* Al2Na26P6Te7 in P-3, no. 147: SCAN unit cell volume 1112 Å³, number of formula units Z 1, volume per atom 27.11 Å³
* WRu3Ge4 in R3: r2SCAN cell volume V (hexagonal axes) 350.5 Å³, number of atoms in the cell 24, volume per atom 14.60 Å³
* CaAgBi in P63mc: r2SCAN unit-cell volume (6 atoms) 159.6 Å³, volume per atom 26.60 Å³
* FePbO3 in Pm-3m, no. 221: PBEsol cell volume V 55.89 Å³, number of formula units Z 1, volume per atom 11.18 Å³
* AuCaSb in F-43m, no. 216: r2SCAN cell volume 309.8 Å³, number of atoms in the cell 12, volume per atom 25.82 Å³
* PbAs2Sb2O9 in I4/mmm: PBE unit cell volume (28 atoms) 431.2 Å³
* Ti2AgLaO6 in R32, no. 155: r2SCAN volume of the unit cell (hexagonal axes, Z = 3) 349.8 Å³, volume per atom 11.66 Å³
* TiZr8 in P6/mmm: OFR2 unit cell volume (Z = 1) 197.1 Å³, volume per atom 21.90 Å³
* TaTi4C5 in I4/m, no. 87: BEEF-vdW unit cell volume (Z = 2) 208.3 Å³, volume per atom 10.41 Å³
* Ta5TiC6 in P-3m1, no. 164: PBEsol conventional cell volume 129.4 Å³, number of atoms in the cell 12
* Bi2Cs3Br9 in Cm, no. 8: r2SCAN+rVV10 cell volume 1054 Å³, number of formula units Z 2, volume per atom 37.65 Å³
* InAuAgBa2 in Imm2, no. 44: PBEsol volume of the conventional unit cell (10 atoms) 297.6 Å³, volume per atom 29.76 Å³